First-principles data

[PET-OMAD-S+D3(BJ) (machine-learned potential)] In4SbAs2P in P-42m: volume of the unit cell = 224.6 Å³, number of atoms in the cell = 8
[PBEsol] Al7NP6 in I-4m2: volume of the unit cell (28 atoms) = 520.8 Å³